* TiNbCN (space group P3m1): GGA-PBEsol volume of the conventional unit cell (4 atoms) 42.52 Å³
* LiNbO3-type zinc metagermanate: HISS unit cell volume (hexagonal axes, 30 atoms) 278.2 Å³
* MoO3 (molybdenum trioxide) (space group P4/nmm): SevenNet-0 (machine-learned potential) volume of the conventional unit cell 118.6 Å³, number of formula units Z 2, volume per atom 14.82 Å³
* W3Nb2V (space group P4/mmm): HISS cell volume V 95.30 Å³, number of atoms in the cell 6
* Ga2Pd9Hf (space group P4/mmm): r²SCAN cell volume V (12 atoms) 180.7 Å³
* Al4Cu2AgIr (space group Cmm2): r²SCAN+SOC unit cell volume (Z = 2) 223.3 Å³, volume per atom 13.96 Å³
* NiCuBeSi (space group P4/nmm): r²SCAN volume of the conventional unit cell (Z = 2) 82.32 Å³
* SnRhLa (space group P-62m): GGA-PBEsol conventional cell volume (Z = 3) 200.4 Å³, volume per atom 22.27 Å³